(001) PdAu surface (space group Pmma) / DFT (r2SCAN) / work function Φ 5.38 eV